YBiO3(100) [Pnma, no. 62], terminated by 2 O, with O beneath by r²SCAN => occupied surface-state energy referenced to the valence band top 0.24 eV, E_CBM − E_SS (lowest unoccupied surface state) 0.43 eV, azimuthally averaged tensile surface stress 1.0 N/m
RhCu3Al6 [P3m1, no. 156] by HSEsol => computed VBM–CBM gap 0.00 eV